{"formula": "Sc₂B (scandium boride)", "sg": "P-6m2, hexagonal", "xc": "r²SCAN", "unit cell volume (Z = 4) [Å³]": 207.2}
{"formula": "CsAgPb2I6", "sg": "P4/mmm", "xc": "PET-OMAD-S (machine-learned potential)", "unit-cell volume (10 atoms) [Å³]": 464.6}
{"formula": "Ca₂MgRhO₆ (calcium magnesium rhodium oxide)", "sg": "R-3, rhombohedral", "xc": "r²SCAN", "remark": "not the ground state", "conventional cell volume (hexagonal axes) [Å³]": 343.4, "number of atoms in the cell": 30}
{"formula": "Lu3AgSiSe7", "sg": "P63", "xc": "r2SCAN+rVV10", "conventional cell volume [Å³]": 536.6, "number of formula units Z": 2}
{"formula": "thorium(IV) sulfide", "sg": "P4/nmm, tetragonal", "xc": "HSE06", "unit cell volume [Å³]": 136.6, "number of atoms in the cell": 6}
{"formula": "Fe2Rh2Ga", "sg": "R-3m", "xc": "r²SCAN", "cell volume (hexagonal axes) [Å³]": 198.8, "number of atoms in the cell": 15}
{"formula": "Na₂GeS₃", "sg": "Cmc2₁, orthorhombic", "xc": "r²SCAN", "volume of the unit cell [Å³]": 599.0, "number of formula units Z": 4, "volume per atom [Å³]": 24.96}
{"formula": "lead metatantalate", "sg": "P-31m, trigonal", "xc": "PBEsol", "conventional cell volume [Å³]": 129.6, "number of atoms in the cell": 9, "volume per atom [Å³]": 14.40}